Simulation summary

| formula | symmetry | case | theory | result | measured |
|---|---|---|---|---|---|
| K₂GeClBr₃ | Immm | at the lattice parameters of Rb₂GeClBr₃ | HSE06 hybrid DFT | theoretical VBM–CBM gap 1.9 eV | - |
| HfCoSi | Cmcm | - | r2SCAN meta-GGA | electronic DOS at the Fermi energy 0.38 per eV per atom | - |
| KTl₂PaI₈ | P2/m | - | r2SCAN+rVV10 | distance between the nearest protactinium and iodine atoms 2.93 angstrom; distance between the nearest thallium and iodine atoms 3.21 angstrom; distance between the nearest potassium and iodine atoms 3.38 angstrom | - |
| Na₃EuBr₆ | R3 | - | r2SCAN+rVV10 | conduction-band effective mass 12.00 m0 | - |
| NbVCr | Imma | - | r2SCAN meta-GGA | volume-normalized absorption cross section of a small nanosphere in water (400–700 nm) 8.7 μm²/μm³; volume-normalized absorption cross section of a small nanosphere in water (700–1350 nm) 2.5 μm²/μm³ | - |
| Np2O5Cl4 | P-1 | - | r2SCAN shifted to the HSE06 gap+SOC | theoretical absorption onset energy minus bandgap 0.09 eV; photon energy hν at the 10 per micron onset of direct absorption 2.17 eV; ideal solar cell efficiency for a 0.5 μm thick absorber with direct absorption only 22.4 % | - |
| Ca₂AgGa₂ | P4/mbm | - | r2SCAN meta-GGA | ε_2^inter(3 eV) 4.1; ε_2^inter(5 eV) 5.2 | - |
| stannite Cu₂ZnSnSe₄ | - | - | rVV10 | theoretical VBM–CBM gap 0.0 eV | Cu2ZnSnSe4 (kesterite): band gap = 1.0 eV (direct) |